Simulation summary

CoSi2/ZnO(10-10) stack by r2SCAN meta-GGA → energy per unit interface area 0.99 J/m2
TbPdAs in Pnma by r2SCAN meta-GGA (remark: metallic, and in good metals electrons carry most of the heat) → B/G 2.11, P-wave velocity VP 4.40 km/s, transverse elastic wave velocity vt 2.37 km/s, mean sound velocity vm 2.65 km/s, Debye temperature TD 294 K, κ_min 0.71 W/mK
emplectite BiCuS2(001)/orthorhombic BaZnOS(010) heterointerface by r²SCAN+rVV10 with HSE06 band edges → valence-band offset (BiCuS2 minus BaZnOS) 1.02 eV, conduction-band offset (BiCuS2 minus BaZnOS) -1.15 eV
Rb2ZrSe3 in Cmcm by HSE06 hybrid DFT → calculated minimum direct energy gap 2.06 eV, calculated energy gap including spin-orbit interaction 2.04 eV
TiNb2Ir in P42/mmc by r2SCAN meta-GGA → mean Bader atomic volume of titanium 11.1 Å³, mean Bader atomic volume of niobium 15.2 Å³, mean Bader atomic volume of iridium 25.1 Å³
Ba2La2ZnW2O12 in R-3 by r2SCAN meta-GGA → theoretical density 7.60 g/cm3, energy relative to competing phases 4 meV per atom, atomisation energy per atom 6.31 eV atom⁻¹
Pb2NdAl3O8 in Pn-3m by r2SCAN meta-GGA → splitting of the top two valence bands 0.00 eV
amorphous Si0.59C0.07H0.34 (2.000 g/cm3) by r²SCAN+rVV10 (remark: a learned potential made the glass; the alloy has partly unmixed; this method failed its lab check; its conductivities tend to be low) → harmonic Allen-Feldman heat conductivity at 300 K 0.534 W/mK, 300 K thermal diffusivity 0.307 mm²/s
Li3La2Ni2 in Cmmm by r2SCAN meta-GGA → bulk modulus K 27 GPa
Sc5MgSi in C2/m by r2SCAN meta-GGA (remark: the magnetic order is undecided) → largest atomic magnetic moment 0.51 Bohr magnetons, volume magnetization μ0M 0.00 T, unsigned degree of spin polarisation at EF 0.00 %
YIrPdSi2 in I-4m2 by r2SCAN meta-GGA → calculated energy gap including spin-orbit interaction 0.00 eV
ZnSnF6 in R-3, Zn vacancy, at the chemical potential limit most favorable to the defect by r²SCAN with HSE06 band edges → formation energy in the 0 charge state with the Fermi level at the valence band maximum 5.09 eV, formation energy in the -1 charge state with the Fermi level at the valence band maximum 5.40 eV, formation energy in the -2 charge state with the Fermi level at the valence band maximum 8.37 eV
Li8Ta2O9 in P-1, interstitial H by HSE06 hybrid DFT → ε(+/-) − Ev 3.56 eV, Ec − ε(+/-) 2.01 eV
Hf3Fe2Ni in P4/mmm, +3% uniaxial strain along [100] by LAK → D(E) averaged from about 0.2 eV below to about 0.2 eV above EF 0.789 states/eV per atom
MnFe2Sb2(PO4)6 in R-3, 300 K by r²SCAN+U → lattice thermal conductivity along the a axis within a single 100 nm grain 1.2 W/mK, single-grain lattice thermal conductivity κl (b axis, 100 nm grain) 1.2 W/mK, lattice thermal conductivity along the c axis within a single 100 nm grain 1.1 W/mK
RaCu2S2 in I4/mmm by r2SCAN meta-GGA → mean atomic volume 20 Å³ per atom
Ti3Se5Te in P3m1 by r²SCAN+D3(BJ) → lowest Γ-point phonon frequency excluding acoustic modes (imaginary reported as negative) 23.19 1/cm
Mn3TeS8 in R-3m, (0001) surface, ending in 4 S over Mn3Te by r²SCAN+rVV10 → vacuum work function 5.5 eV
Li2Mg2GaAlN4 in P2_1 by r²SCAN+rVV10 → magnetization M 0.0 μB/atom
La5As4S in I4/m by phonons alone in PBEsol, at 300 K → electronic mean free path ℓ at T = 300 K 12.6 nm
CaLu2Te4 in P2/m by HSE06 hybrid DFT → calculated bandgap energy 1.2 eV
Ba2ZnCu in P4/mmm by rev-vdW-DF2 → calculated bandgap energy 0.0 eV
La6N5S in C2/m by r2SCAN meta-GGA → plasma frequency ωp 2.95 eV, Fermi velocity vF (rms) 6.06 ×10⁵ m/s, λ × ρ0 34.9 ×10⁻¹⁶ Ω m², lowest free-carrier plasma energy 2.85 eV, ħω_p (max) 3.09 eV, ρ0λ along the best axis 31.7 ×10⁻¹⁶ Ω m²
PtGeS4 in C2/m, 300 K by r²SCAN+rVV10 → lattice thermal conductivity 23 W/mK, κ_lat without phonon-isotope scattering 24 W/mK, lattice thermal conductivity at a crystallite size of 100 nm 11 W/mK, lattice thermal diffusivity 12 mm²/s, CV/V 1.87 MJ/(m³ K), anharmonic phonon linewidth as a percentage of phonon frequency (weighted by heat capacity) 0.72
ErScS3 in Pnma by r2SCAN meta-GGA (remark: 4f levels left out) → energy above the convex hull 16 meV per atom, theoretical density 4.89 g/cm3
LiCdScCl6 in P-31c by r2SCAN meta-GGA → effective mass of electrons in the (001) plane 5.1 m0
ZrV2Te4 in C2/m, fixed TiV2Te4 cell by DFT (PBEsol) → average nearest-neighbor distance 2.706 Å, average distance from the Zr site to its 8 nearest neighbors 2.865 Å
Fm-3m TbTe(100) on F-43m GaAs(110) by r²SCAN+rVV10 → shortest interatomic distance across the interface 2.76 Å, interface dipole potential step ΔV -0.98 eV
SrAsSe2F in P4/nmm by HSE06 hybrid DFT → calculated minimum direct energy gap 0.51 eV, calculated energy gap including spin-orbit interaction 0.42 eV
GaAlNSb in Pmc2_1 by HSE06 hybrid DFT → lowest Γ-point phonon frequency excluding acoustic modes (imaginary reported as negative) 55.19 1/cm
Ca2MnAl2Si3O12(OH) in P21/m, (001) surface, ending in half a plane of Al over CaO, from the bulk band edges by r²SCAN+U → valence band maximum below the vacuum level 5.9 eV
ZnTa2N4 in Fd-3m, hole-type charge carriers by r²SCAN with spin–orbit coupling (remark: The undoped crystal's own electrons and holes change the coefficient by 10 μV/K or more up to 10¹⁸ per cm³ at 600 K and up to 10¹⁹ at 900 K, and the second set's often at heavier doping and lower temperature too. Those values, of which some even have their sign reversed, hang on the gap, and on giving electrons and holes the same relaxation time. r2SCAN usually makes a gap too narrow. HSE06 gives these bands a gap of 1.10 eV) → 300 K Seebeck coefficient when doped to 1e+18 carriers per cubic centimeter 464 μV K⁻¹, 300 K Seebeck coefficient when doped to 1e+19 carriers per cubic centimeter 274 μV K⁻¹, 300 K Seebeck coefficient when doped to 1e+20 carriers per cubic centimeter 132 μV K⁻¹, 300 K Seebeck coefficient when doped to 1e+21 carriers per cubic centimeter 74 μV K⁻¹